[r2SCAN] Zn4Cu2Ga (space group I4/mmm): cell volume = 202.6 Å³, number of atoms in the cell = 14
[r2SCAN] L21 Pd2ZrSn: cell volume (Z = 4) = 286.6 Å³
[r2SCAN] Hf2SnPtS8 (space group C2/m): cell volume (Z = 2) = 540.6 Å³
[r2SCAN] MnCoGa (space group I4mm): cell volume (6 atoms) = 76.80 Å³
[PET-OMAD-S (machine-learned potential)] HfIr2In (space group Fm-3m): cell volume = 268.1 Å³, number of atoms in the cell = 16
[r2SCAN+SOC] TiO2 (space group P4_2/nmc): cell volume (Z = 2) = 59.03 Å³
[PET-OMAD-S (machine-learned potential)] Ti4CN3 (space group P4/mmm): cell volume (8 atoms) = 75.33 Å³
[PBE] LaMn2Ge2 (space group I4/mmm): cell volume = 183.1 Å³, number of formula units Z = 2
[PET-MAD-S 1.6 (machine-learned potential)] HfPdGa2 (space group Pnma): cell volume = 261.5 Å³, number of formula units Z = 4
[LDA] Mg5ZnO6 (space group C2/m): cell volume = 222.8 Å³, number of atoms in the cell = 24, volume per atom = 9.281 Å³
[PBE] Li8CoO6 (space group P6_3cm): cell volume (30 atoms) = 287.5 Å³, volume per atom = 9.585 Å³
[r2SCAN] GeRuIrTe3 (space group Pca2_1): cell volume = 516.2 Å³, number of formula units Z = 4
[PBE] β-cristobalite SiO2 (space group I-42d): cell volume (12 atoms) = 186.4 Å³
[PBE] δ-HAlO2 (space group Pmn2_1): cell volume (Z = 2) = 57.94 Å³, volume per atom = 7.243 Å³
[PET-MAD-S 1.6+D3(BJ) (machine-learned potential)] Li3Zn2SbO6 (space group C2/m): cell volume = 225.9 Å³, number of atoms in the cell = 24
[r2SCAN] ZnScNb2N5 (space group C2/m): cell volume (Z = 4) = 429.1 Å³, volume per atom = 11.92 Å³
[r2SCAN] MgPd2Sn (space group P4/mmm): cell volume (4 atoms) = 68.08 Å³
[r2SCAN] Pt5Ag3 (space group Amm2): cell volume = 253.9 Å³, number of atoms in the cell = 16
[MACE-MPA-0+D3(BJ) (machine-learned potential)] ordered Hf0.25Zr0.25Ti0.5O2 (space group Cmm2): cell volume = 279.3 Å³, number of atoms in the cell = 24, volume per atom = 11.64 Å³
[PBEsol] Y2AcS4 (space group Cmcm): cell volume = 666.7 Å³, number of formula units Z = 4
[PBEsol] Heusler Co2MnSb (space group Fm-3m): cell volume (16 atoms) = 208.6 Å³, volume per atom = 13.04 Å³
[r2SCAN+rVV10] ZnGaPS (space group R3m): cell volume (hexagonal axes) = 237.5 Å³, number of atoms in the cell = 12
[PBEsol] Ca2NbPbO6 (space group P4/mmm): cell volume (Z = 1) = 142.4 Å³
[HSE06] Zn2FeInO5 (space group P63/mmc): cell volume (18 atoms) = 214.2 Å³